First-principles data

Crystal	Space group	Theory	Result
RuCo2Sc8	C2/m	r²SCAN	average atomic basin volume of scandium from Bader analysis 13.6 Å³; average atomic basin volume of cobalt from Bader analysis 32.2 Å³; average atomic basin volume of ruthenium from Bader analysis 40.6 Å³
Ca2Pd5Cu2Ag	P4/mbm	r²SCAN	average atomic basin volume of calcium from Bader analysis 12.6 Å³; average atomic basin volume of palladium from Bader analysis 20.0 Å³; average atomic basin volume of copper from Bader analysis 13.1 Å³; average atomic basin volume of silver from Bader analysis 18.8 Å³